Calculated properties

| Formula | Symmetry | Theory | Plasma frequency [eV] | Rms Fermi velocity [×10⁵ m/s] | Resistivity times mean free path [×10⁻¹⁶ Ω m²] | Lowest plasma frequency [eV] | Highest plasma frequency [eV] | Resistivity times mean free path along best axis [×10⁻¹⁶ Ω m²] |
|---|---|---|---|---|---|---|---|---|
| Ag₂Zn₂Al₃ | C2/m | r²SCAN | 6.71 | 10.4 | 12.1 | 5.27 | 7.34 | 10.2 |
| Ti₂WRh₉ | R3m | r²SCAN | 4.61 | 4.18 | 10.3 | 3.83 | 4.96 | 9.28 |
| Zr₃Fe₈In | R3m | r²SCAN | 2.58 | 2.41 | 20.9 | 2.54 | 2.60 | 20.3 |
| Ni₈ZnGe₂ | C2/m | r²SCAN | 3.82 | 3.12 | 11.5 | 3.60 | 4.10 | 10.5 |
| PtAgAu₃ | C2/c | r²SCAN | 6.32 | 9.61 | 12.2 | 5.66 | 6.87 | 10.3 |
| Ti3CrIn2C2 | P3m1 | r²SCAN | 3.36 | 4.70 | 20.8 | 1.28 | 4.02 | 14.6 |
| Ti₃NiZn₂ | P4mm | r²SCAN | 2.27 | 2.30 | 23.5 | 1.08 | 2.67 | 17.3 |
| PbCl₃ | Pmmn | r2SCAN+rVV10 | 3.74 | 11.2 | 39.3 | 0.03 | 6.48 | 13.1 |